Computed values

Within PBEsol, InGaPSb (R3m) (+3% uniaxial strain along [11-20], other dimensions held) is found to have a strain energy of 6.238 meV per atom and a uniaxial stress (tension positive) of 2.474 GPa.
zinc-blende SiGe (F-43m) (+0.75% uniaxial strain along [110]) was studied in PBEsol, where its strain energy equals 0.540 meV per atom and its uniaxial stress (tension positive) equals 1.072 GPa.
Within PBEsol+D3(BJ)-ATM, delafossite LaCuO2 (R-3m) (-1.6% biaxial strain in the (10-10) plane) is found to have a strain energy of 5.728 meV per atom and an average in-plane stress (tensile positive) of -3.333 GPa.
tetragonal GaHg2AgTe4 (I-42m) ((001) biaxial strain, ε∥ = +2.4%, ε⊥ = 0) was studied in LDA, where its strain energy equals 11.23 meV per atom and its average in-plane stress (tensile positive) equals 2.259 GPa.
wurtzite MgSe (P63mc) (+1.2% biaxial strain in the (11-20) plane) was studied in r2SCAN, where its strain energy equals 1.732 meV per atom and its average in-plane stress (tensile positive) equals 0.913 GPa.
monoclinic PtSn2S4Se2 (C2/m) (under biaxial strain of -0.5% in the (100) plane) was studied in rVV10, where its strain energy equals 0.226 meV per atom and its average in-plane stress (tensile positive) equals -0.312 GPa.
trigonal Sn3Au3CuAg (P3m1) (under biaxial strain of -3% in the (10-10) plane) was studied in PBEsol (remark: doubtful), where its strain energy equals 8.447 meV per atom.
orthorhombic Al2GaN3 (Immm) (under biaxial strain of -1.5% in the (010) plane) was studied in MACE-MPA-0 (machine-learned potential), where its strain energy equals 4.506 meV per atom and its average in-plane stress (tensile positive) equals -5.686 GPa.
Within SevenNet-l3i5 (machine-learned potential), B2 RuTi (Pm-3m) (-4.5% strain along [111], no Poisson relaxation) is found to have a strain energy of 31.81 meV per atom and a uniaxial stress (tension positive) of -15.99 GPa.
HfVMo2N4 (P3m1) (+1% biaxial strain in the (0001) plane) was studied in r2SCAN, where its strain energy equals 3.371 meV per atom and its average in-plane stress (tensile positive) equals 5.357 GPa.
Within Tersoff (force field), 33R-SiC (R3m) (+1% biaxial strain in the (11-20) plane) is found to have a strain energy of 3.411 meV per atom and an average in-plane stress (tensile positive) of 5.491 GPa.
Within EAM (force field), hcp Co (P63/mmc) (-2% uniaxial strain along [1-100]) is found to have a strain energy of 3.274 meV per atom and a uniaxial stress (tension positive) of -4.709 GPa.